Calculations on Hg2 S3 Zn1 (space group Cmc2<sub>1</sub>, No. 36) with r2SCAN meta-GGA yield a relative change in cell parameter a (%) for a relative volume change of 1% of 0.35, a Δb/b (%) per 1% ΔV/V of 0.32 and a percent c-axis strain at 1% volumetric strain of 0.33.
Calculations on I1 O6 Rb1 Sn1 (space group P6<sub>3</sub>22, No. 182) with r2SCAN meta-GGA yield a relative change in cell parameter a (%) for a relative volume change of 1% of 0.11 and a percent c-axis strain at 1% volumetric strain of 0.78.